Simulation summary

With DFT-r2SCAN, we obtain for Al2S3 in C2/m a formation energy of -1.19 eV atom⁻¹. When Al2S3 (P61) is measured, the formation enthalpy is -172.9 kcal/mol (298 K, combustion microbomb calorimetry).
With DFT-r2SCAN, we obtain for a statistically disordered mixed crystal of Mg0.5Hf0.5Rh in Pm-3m a formation energy of -0.87 eV atom⁻¹.